Simulation summary

We ran SevenNet-l3i5 (machine-learned potential) on FeSbSe (P21/c, monoclinic) and found that its conventional cell volume (12 atoms) is 219.1 Å³.

We ran r2SCAN meta-GGA on Na6Fe4O9 (C2, monoclinic) and found that its volume of the conventional unit cell is 493.2 Å³ and its number of atoms in the cell is 38.

When Mg2MnIrO6 (R3) is calculated with r2SCAN meta-GGA, the volume of the conventional unit cell (hexagonal axes) is 298.2 Å³ and the number of formula units Z is 3.

We ran SevenNet-0 (machine-learned potential) on InNbO4 (I41/a, tetragonal) and found that its volume of the unit cell is 289.2 Å³, its number of formula units Z is 4 and its volume per atom is 12.05 Å³.

When Al5N2P2Sb (R3m, rhombohedral) is calculated with optB88-vdW, the unit-cell volume (hexagonal axes, 30 atoms) is 533.6 Å³.

When AlB2N2P (P3m1, trigonal) is calculated with TPSS, the unit-cell volume is 57.09 Å³ and the number of formula units Z is 1.

When CuInSn (P4/nmm, tetragonal) is calculated with r2SCAN meta-GGA, the unit cell volume is 128.5 Å³, the number of formula units Z is 2 and the volume per atom is 21.42 Å³.

When BaNbO3 (P23) is calculated with r2SCAN meta-GGA, the volume of the unit cell (Z = 12) is 916.2 Å³ and the volume per atom is 15.27 Å³.

We ran DFT (PBE) on CsUTeSe (R-3m, rhombohedral) and found that its cell volume (hexagonal axes, Z = 6) is 878.4 Å³.

When Mg4VPt15 (P4/mmm, tetragonal) is calculated with r2SCAN meta-GGA, the unit cell volume (Z = 1) is 300.8 Å³.

We ran r2SCAN+rVV10 on SrIn2P2 (P63/mmc) and found that its volume of the unit cell is 261.0 Å³ and its number of formula units Z is 2.

When B19 MoRh (Pmma) is calculated with SevenNet-0 (machine-learned potential), the unit cell volume (Z = 2) is 59.49 Å³.

We ran HSE06 hybrid DFT on MgSi5 (P-6m2, hexagonal) and found that its unit cell volume is 91.81 Å³ and its number of formula units Z is 1.

When Cs2PbSi (I-4c2, tetragonal) is calculated with r2SCAN meta-GGA, the volume of the unit cell (Z = 16) is 2801 Å³.

When Hf4AuC2S (P-6m2, hexagonal) is calculated with r2SCAN meta-GGA, the unit cell volume is 125.1 Å³ and the number of atoms in the cell is 8.

We ran DFT (PBE) on LiYSe2 (R-3m, rhombohedral) and found that its unit-cell volume (hexagonal axes, 12 atoms) is 279.4 Å³ and its volume per atom is 23.28 Å³.

When Y2Tc2C3 (C2/m) is calculated with r2SCAN meta-GGA, the unit cell volume is 200.3 Å³, the number of atoms in the cell is 14 and the volume per atom is 14.31 Å³.

We ran r2SCAN+rVV10 on P4O9 (Pnma, orthorhombic) and found that its unit cell volume is 654.2 Å³ and its number of formula units Z is 4.

When HfTa2CN2 (P3m1, trigonal) is calculated with AM05, the conventional cell volume is 65.70 Å³ and the number of formula units Z is 1.

We ran r2SCAN meta-GGA on Al3NPAs (Imm2, orthorhombic) and found that its unit cell volume is 204.8 Å³ and its number of atoms in the cell is 12.

When In2Al2GaAs4Sb (Cm, monoclinic) is calculated with PET-OMAD-S (machine-learned potential), the unit cell volume is 521.3 Å³, the number of formula units Z is 2 and the volume per atom is 26.06 Å³.

We ran DFT (PBEsol) on MgCdF4 (I41md, tetragonal) and found that its cell volume V is 313.4 Å³ and its number of formula units Z is 4.

When Cu2WO4 (P2/c, monoclinic) is calculated with r2SCAN meta-GGA, the cell volume is 352.2 Å³ and the number of formula units Z is 4.

When Ni3Cu3Sn2 (Pm, monoclinic) is calculated with DFT-LDA, the unit-cell volume is 101.4 Å³, the number of formula units Z is 1 and the volume per atom is 12.67 Å³.